{"compound": "Fe₂CoNi₃", "space_group": "P2/m, monoclinic", "method": "LDA", "formation energy from the elements [eV/atom]": -0.03}
{"compound": "δ-Cr(111)", "system": "terminated by half a layer of Cr, with Cr beneath", "method": "r2SCAN", "vacuum work function [eV]": 4.26, "experimental value": "Cr (phase not stated): work function = 4.5 eV (typical literature value)"}
{"compound": "CaMo₂O₄", "space_group": "Fd3̄m, cubic", "method": "Boltzmann equation in r2SCAN+U+rVV10", "relative contribution of phonon coherences to the lattice thermal conductivity at 300 K (BTE, r2SCAN+U) [%]": 4.00, "mean phonon Γ/ω at 300 K (r2SCAN+U BTE) [%]": 0.90}
{"compound": "BaPdPtBi2", "space_group": "P21/m", "method": "HSE06", "calculated Eg [eV]": 0.00}
{"compound": "C₄H₁₀CuN₁₂", "space_group": "P2₁/c, monoclinic", "method": "HSE06", "calculated min. direct gap [eV]": 3.58}
{"compound": "RbBiSiS4", "space_group": "P21/c", "method": "r2SCAN+SOC", "carrier concentration n = p in the undoped material at 900 K [per cm³]": 4.9e+15}
{"compound": "Pb₃O₄", "space_group": "P2₁/c, monoclinic", "system": "on the lattice of Sn3O4", "method": "N12", "calculated smallest direct gap [eV]": 1.937}
{"compound": "Sc₂HfN₃", "space_group": "P3̄m1, trigonal", "system": "point defect C_N (next to 3 Hf and 3 Sc), 1 in 12", "method": "OFR2", "remark": "doubtful: it includes the strain energy of another functional's geometry", "substitutional energy [eV]": 2.16}
{"compound": "TiFe₂Co₂Au", "space_group": "Imm2, orthorhombic", "method": "r2SCAN+rVV10", "remark": "doubtful", "mean atomic volume [Å3/atom]": 12.9}
{"compound": "Ra₂InSbO₆", "space_group": "Fm3̄m, cubic", "method": "r2SCAN shifted to the HSE06 gap", "absorption coefficient at 589 nm from direct transitions [per μm]": 0.00, "photovoltaic efficiency limit of a 0.5 μm film from direct optical transitions [%]": 10.6}
{"compound": "Sr₃GeS₂", "space_group": "C2/m, monoclinic", "method": "r2SCAN+rVV10", "volumetric mass density [g/cm³]": 3.91, "decomposition energy ΔEd (compound minus competing phases) [meV per atom]": 137, "cohesive energy Ec [eV/atom]": 4.44}
{"compound": "Ba₃OsO₇", "space_group": "P4/mbm, tetragonal", "method": "r2SCAN shifted to the HSE06 gap", "calculated offset of the absorption onset above the band gap [eV]": 0.15, "optical absorption edge at 10 μm⁻¹ (direct transitions only) [eV]": 1.54, "absorption coefficient at 589 nm from direct transitions [per μm]": 12, "photovoltaic efficiency limit of a 0.5 μm film from direct optical transitions [%]": 27.2}
{"compound": "FeNi₅", "space_group": "Cmmm, orthorhombic", "method": "PET-OMat-S (machine-learned potential)", "mean atomic volume [Å3/atom]": 10.9}
{"compound": "InGaAs₂(100) [zincblende (110)] covered by copper aluminum ditelluride (110)", "method": "r2SCAN+rVV10", "interfacial work of separation [J m⁻²]": 1.24, "closest approach of atoms across the junction [Å]": 2.33, "potential step due to the interface dipole [eV]": -0.05}
{"compound": "La₄GaBiN", "space_group": "Cmcm, orthorhombic", "method": "r2SCAN+rVV10", "electron occupation of the 2p subshell per nitrogen atom": 3.8, "centre of gravity of the occupied N 2p states with respect to the Fermi energy [eV]": -3.42}
{"compound": "amorphous germanium-antimony-selenium (35 at.% Ge, 8 at.% Sb and 57 at.% Se)", "method": "r2SCAN+rVV10", "remark": "a learned potential made the glass; this method failed its lab check; its conductivities tend to be low", "kAF (T = 600 K) [W m-1 K-1]": 0.171}
{"compound": "GeRuS", "space_group": "Pmn21", "method": "r2SCAN", "S rms displacement from equilibrium along a, ⟨u_a²⟩^(1/2), at 298 K [Å]": 0.060, "b-axis RMS displacement of S at 298 K [Å]": 0.059, "square root of the c-axis mean-square displacement (MSD) of S at 298 K [Å]": 0.061}
{"compound": "SrSn(PO4)2", "space_group": "C2/c", "system": "(20-1) surface, ending in half a plane of Sr over O, from the bulk band edges", "method": "HSE06", "surface ionization potential [eV]": 8.14}
{"compound": "SrCePuN3", "space_group": "P21/m", "method": "r2SCAN shifted to the HSE06 gap", "long-wavelength limit of the optical refractive index n∞": 3.69, "high-frequency dielectric constant ε∞": 13.6, "real refractive index (589 nm)": 2.66, "Δn(λ → ∞)": 0.979, "birefringence Δn at 589 nm": 0.534, "optical absorption edge at 1 μm⁻¹ (direct transitions only) [eV]": 0.94}
{"compound": "cinnabar-type HgSe", "space_group": "P3221", "system": "interstitial H, in the growth that favours it most", "method": "r2SCAN+rVV10 with HSE06 band edges", "remark": "further charges may be stable", "ΔHf (EF = E_VBM + Eg/2) [eV]": 1.16}
{"compound": "Fr₂CaBr₄", "space_group": "I4/mmm, tetragonal", "method": "r2SCAN+rVV10 shifted to the HSE06 gap", "optical absorption edge at 1 μm⁻¹ (direct transitions only) [eV]": 5.43, "calculated offset of the absorption onset above the band gap [eV]": 0.10, "optical absorption edge at 10 μm⁻¹ (direct transitions only) [eV]": 6.34, "absorption coefficient at 589 nm from direct transitions [per μm]": 0.00, "photovoltaic efficiency limit of a 0.5 μm film from direct optical transitions [%]": 0.0}
{"compound": "Cd3ZnTe4", "space_group": "P-43m", "system": "holes", "method": "r2SCAN+SOC", "peak τ-scaled power factor σS²/τ at 300 K [×10¹⁰ W/(m K² s)]": 5.9, "peak τ-scaled power factor σS²/τ at 600 K [×10¹⁰ W/(m K² s)]": 17, "peak τ-scaled power factor σS²/τ at 900 K [×10¹⁰ W/(m K² s)]": 33}
{"compound": "La₆Rh₂N", "space_group": "P2₁/c, monoclinic", "method": "r2SCAN", "number of interstitial electrons per formula unit": 0.17}
{"compound": "Hf8MnCo2", "space_group": "C2/m", "method": "r2SCAN", "CIELAB lightness L*": 79, "color coordinate a*": 1, "CIELAB b*": -1, "C*": 1}
{"compound": "ZrNiZn₁₁", "space_group": "C2/m, monoclinic", "method": "r2SCAN", "EFG Vzz (Zr) [×10²¹ V/m²]": -2.61, "ηQ(Zr)": 0.09, "Zr quadrupolar coupling constant CQ (absolute value) [MHz]": 11.1, "maximum zirconium nuclear quadrupole resonance (NQR) frequency [MHz]": 3.33, "EFG Vzz (Ni) [×10²¹ V/m²]": 1.43, "ηQ(Ni)": 0.08}
{"compound": "Zr₅P₂Te₄", "space_group": "R3̄m, rhombohedral", "method": "r2SCAN+rVV10", "bulk modulus [GPa]": 62}
{"compound": "TiFeCo₂", "space_group": "P4/mmm, tetragonal", "method": "r2SCAN", "net magnetization [μ_B/atom]": 1.39}
{"compound": "SrPt₂B₂C", "space_group": "I4/mmm, tetragonal", "method": "linear response in r2SCAN", "electron-phonon coupling constant λ": 0.24}
{"compound": "In₈Sb", "space_group": "I4/mmm, tetragonal", "method": "r2SCAN", "ρλ figure of merit along the worst transport axis [×10⁻¹⁶ Ω m²]": 10.8}
{"compound": "Pd₂InSn", "space_group": "Pmmn, orthorhombic", "method": "r2SCAN", "unscreened free-carrier plasma energy ħω_p [eV]": 6.87, "minimum unscreened plasma energy over polarizations [eV]": 5.15, "position of the lowest plasmon resonance [eV]": 9.58, "negative of the ratio of the real to the imaginary part of the permittivity at 633 nm": 1.5, "solar absorptance of an opaque sample [%]": 28}
{"compound": "Cu₂ZnGeTe₂S₂", "space_group": "C2, monoclinic", "method": "r2SCAN", "46 component of the elastic stiffness tensor in Voigt notation [GPa]": 1.9}
{"compound": "YFe₅Ga₇", "space_group": "Imm2, orthorhombic", "method": "r2SCAN", "mean atomic volume [Å3/atom]": 14.6}